Q: What does r2SCAN give for Rb2MoO3(SeO3) (Pnma) (at 300 K)?
A: The phonon frequency at which cumulative κ_lat reaches 90% of the total is 749 cm-1.